formula  symmetry  functional  result
SrIn$_2$  No. 194  DFT-LDA  volume of the unit cell (6 atoms) 164.8 Å³
CsMg4Bi3  P4/mmm  PET-OMat-S (machine-learned potential)  volume of the unit cell (8 atoms) 279.4 Å³
FeCo$_4$Pd$_2$Pt$_3$  No. 25  EAM (force field)  volume of the unit cell 129.5 Å³; number of atoms in the cell 10; volume per atom 12.95 Å³
Ni$_6$SnSb  No. 25  r²SCAN  volume of the unit cell 100.2 Å³; number of formula units Z 1